Calculated properties

| crystal | symmetry | method | remark | result |
|---|---|---|---|---|
| triclinic InHSe | P1̄, triclinic | LDA | doubtful: it relaxed to a cell whose proportions differ from the given one's by over 8% | unit cell volume (Z = 2) 133.9 Å³ |
| cubic Ce₃AlN | Pm3̄m, cubic | GGA-PBEsol | - | volume of the conventional unit cell 109.8 Å³; number of formula units Z 1 |
| monoclinic Mg₂Y₂Rh₄SnSi₃ | Cm, monoclinic | GGA-PBEsol | - | unit cell volume (24 atoms) 413.0 Å³ |
| rhombohedral PtTe | R3m, rhombohedral | r²SCAN | - | cell volume (hexagonal axes, Z = 9) 406.5 Å³ |
| cubic LaZn | Pm3̄m, cubic | GGA-PBEsol | - | cell volume (2 atoms) 50.18 Å³; volume per atom 25.09 Å³ |
| NaCrTeS4 | P2/m | SevenNet-0 (machine-learned potential) | - | unit cell volume 165.2 Å³; number of atoms in the cell 7; volume per atom 23.60 Å³ |
| CdHg3Se2Te2 | Cmm2 | GGA-PBEsol | - | unit cell volume 503.5 Å³; number of formula units Z 2 |
| Fe3Ga5O12 | P-3m1 | HSE | - | volume of the unit cell 207.4 Å³; number of atoms in the cell 20 |